compound  symmetry  method  result
monoclinic BaCo2Cl6  C2/c  r²SCAN+U+rVV10  mean net atomic charge of Ba from Bader analysis 1.63 e; mean net atomic charge of Co from Bader analysis 1.23 e; mean net atomic charge of Cl from Bader analysis -0.68 e
NaFe2Cl6  C2  r²SCAN+U+rVV10  mean net atomic charge of Na from Bader analysis 0.88 e; mean net atomic charge of Fe from Bader analysis 1.47 e; mean net atomic charge of Cl from Bader analysis -0.64 e
orthorhombic HoGa  Cmcm  r2SCAN meta-GGA  mean net atomic charge of Ho from Bader analysis 1.45 e; mean net atomic charge of Ga from Bader analysis -1.45 e
Ca2Mg3Si4  C2/m  r2SCAN meta-GGA  mean net atomic charge of Ca from Bader analysis 1.39 e; mean net atomic charge of Mg from Bader analysis 1.52 e; mean net atomic charge of Si from Bader analysis -1.83 e
orthorhombic Ba3CaGe2  Ibam  r2SCAN meta-GGA  mean net atomic charge of Ba from Bader analysis 1.10 e; mean net atomic charge of Ca from Bader analysis 1.29 e; mean net atomic charge of Ge from Bader analysis -2.30 e
tetragonal YbOs2Si2  I4/mmm  r2SCAN meta-GGA  mean net atomic charge of Yb from Bader analysis 1.56 e; mean net atomic charge of Os from Bader analysis -1.49 e; mean net atomic charge of Si from Bader analysis 0.71 e
rhombohedral Li2SrCaCl6  R3  r²SCAN+rVV10  mean net atomic charge of Li from Bader analysis 0.91 e; mean net atomic charge of Sr from Bader analysis 1.64 e; mean net atomic charge of Ca from Bader analysis 1.61 e; mean net atomic charge of Cl from Bader analysis -0.85 e
NbTeBr3  P2/c  r²SCAN+rVV10  mean net atomic charge of Nb from Bader analysis 1.64 e; mean net atomic charge of Te from Bader analysis -0.06 e; mean net atomic charge of Br from Bader analysis -0.52 e
monoclinic Ca10VO4(PO4)5F2  Pm  r2SCAN meta-GGA  mean net atomic charge of Ca from Bader analysis 1.66 e; mean net atomic charge of V from Bader analysis 2.22 e; mean net atomic charge of P from Bader analysis 3.87 e; mean net atomic charge of O from Bader analysis -1.52 e; mean net atomic charge of F from Bader analysis -0.85 e
orthorhombic CaZn2Si2O7·H2O  Aea2  r2SCAN meta-GGA  mean net atomic charge of Ca from Bader analysis 1.68 e; mean net atomic charge of Zn from Bader analysis 1.35 e; mean net atomic charge of H from Bader analysis 0.62 e; mean net atomic charge of Si from Bader analysis 3.31 e; mean net atomic charge of O from Bader analysis -1.53 e
trigonal Sc5Te6  P-3m1  r²SCAN+rVV10  mean net atomic charge of Sc from Bader analysis 1.55 e; mean net atomic charge of Te from Bader analysis -1.29 e
Nb2SiTe4  P21/c  r²SCAN+rVV10  mean net atomic charge of Nb from Bader analysis 1.09 e; mean net atomic charge of Si from Bader analysis -0.06 e; mean net atomic charge of Te from Bader analysis -0.53 e
rhombohedral Y5Ni19  R-3m  r2SCAN meta-GGA  mean net atomic charge of Y from Bader analysis 1.64 e; mean net atomic charge of Ni from Bader analysis -0.43 e
tetragonal Sr5AgZn2  I4/mcm  r2SCAN meta-GGA  mean net atomic charge of Sr from Bader analysis 1.12 e; mean net atomic charge of Ag from Bader analysis -2.26 e; mean net atomic charge of Zn from Bader analysis -1.60 e
rhombohedral BiZnO3  R3  r2SCAN meta-GGA  mean net atomic charge of Bi from Bader analysis 2.22 e; mean net atomic charge of Zn from Bader analysis 1.38 e; mean net atomic charge of O from Bader analysis -1.20 e
MgAsSe3  R-3  r²SCAN+rVV10  mean net atomic charge of Mg from Bader analysis 1.67 e; mean net atomic charge of As from Bader analysis 0.52 e; mean net atomic charge of Se from Bader analysis -0.73 e
BiAuO3  Pbcm  r2SCAN meta-GGA  mean net atomic charge of Bi from Bader analysis 2.00 e; mean net atomic charge of Au from Bader analysis 1.14 e; mean net atomic charge of O from Bader analysis -1.05 e
orthorhombic CsH2SI  Pmma  r²SCAN+rVV10  mean net atomic charge of Cs from Bader analysis 0.84 e; mean net atomic charge of H from Bader analysis 0.03 e; mean net atomic charge of S from Bader analysis -0.16 e; mean net atomic charge of I from Bader analysis -0.74 e
orthorhombic Ti6Rh5Au  Immm  r2SCAN meta-GGA  mean net atomic charge of Ti from Bader analysis 1.38 e; mean net atomic charge of Rh from Bader analysis -1.37 e; mean net atomic charge of Au from Bader analysis -1.45 e
Mg17IrZn11  Cm  r2SCAN meta-GGA  mean net atomic charge of Mg from Bader analysis 1.43 e; mean net atomic charge of Ir from Bader analysis -3.95 e; mean net atomic charge of Zn from Bader analysis -1.84 e
monoclinic Ru5Rh  Cm  r2SCAN meta-GGA  mean net atomic charge of Ru from Bader analysis 0.04 e; mean net atomic charge of Rh from Bader analysis -0.19 e
Sc2MnCo5B2  P4/mbm  r2SCAN meta-GGA  mean net atomic charge of Sc from Bader analysis 1.54 e; mean net atomic charge of Mn from Bader analysis 0.37 e; mean net atomic charge of Co from Bader analysis -0.45 e; mean net atomic charge of B from Bader analysis -0.60 e
monoclinic WMoO6  P21/c  r2SCAN meta-GGA  mean net atomic charge of W from Bader analysis 3.22 e; mean net atomic charge of Mo from Bader analysis 2.97 e; mean net atomic charge of O from Bader analysis -1.03 e
orthorhombic YbAcON  Pca21  r2SCAN meta-GGA  mean net atomic charge of Yb from Bader analysis 1.56 e; mean net atomic charge of Ac from Bader analysis 1.90 e; mean net atomic charge of O from Bader analysis -1.51 e; mean net atomic charge of N from Bader analysis -1.95 e
hexagonal TiIrGe  P-62c  r2SCAN meta-GGA  mean net atomic charge of Ti from Bader analysis 1.54 e; mean net atomic charge of Ir from Bader analysis -1.56 e; mean net atomic charge of Ge from Bader analysis 0.03 e
tetragonal Nb5Te4  I4/m  r2SCAN meta-GGA  mean net atomic charge of Nb from Bader analysis 0.73 e; mean net atomic charge of Te from Bader analysis -0.91 e
PbSe2  I4/mcm  r²SCAN+rVV10  mean net atomic charge of Pb from Bader analysis 0.97 e; mean net atomic charge of Se from Bader analysis -0.49 e
monoclinic C11H12F3NO2  P21  r²SCAN+rVV10  mean net atomic charge of C from Bader analysis 0.38 e; mean net atomic charge of H from Bader analysis 0.14 e; mean net atomic charge of O from Bader analysis -1.22 e; mean net atomic charge of N from Bader analysis -1.32 e; mean net atomic charge of F from Bader analysis -0.67 e
hexagonal La2O2(CN2) (lanthanum dioxymonocyanamide)  P63/mmc  r2SCAN meta-GGA  mean net atomic charge of La from Bader analysis 2.14 e; mean net atomic charge of C from Bader analysis 1.71 e; mean net atomic charge of O from Bader analysis -1.36 e; mean net atomic charge of N from Bader analysis -1.63 e
MnPd14Al  P4/mmm  r2SCAN meta-GGA  mean net atomic charge of Mn from Bader analysis 0.99 e; mean net atomic charge of Pd from Bader analysis -0.20 e; mean net atomic charge of Al from Bader analysis 1.83 e
Y2CoZnC  P4/mmm  r2SCAN meta-GGA  mean net atomic charge of Y from Bader analysis 1.65 e; mean net atomic charge of Co from Bader analysis -0.29 e; mean net atomic charge of Zn from Bader analysis -1.31 e; mean net atomic charge of C from Bader analysis -1.69 e
La7Nb3W4O30  P-1  r2SCAN meta-GGA  mean net atomic charge of La from Bader analysis 2.25 e; mean net atomic charge of Nb from Bader analysis 2.81 e; mean net atomic charge of W from Bader analysis 3.08 e; mean net atomic charge of O from Bader analysis -1.22 e